Computed values

| crystal | space group | system | method | result |
|---|---|---|---|---|
| ordered Mg0.2Zn0.8Se | I-4 | - | HSE06 with spin-orbit coupling where it matters, at 300 K | n-type DOS effective mass m_d* at the HSE06 level 0.15 mₑ |
| ordered ZnSe0.875S0.125 | F-43m | carriers: both | HSE06 with spin-orbit coupling where it matters, at 300 K | n-type DOS effective mass m_d* at the HSE06 level 0.15 mₑ; HSE06 hole DOS mass 1.05 mₑ |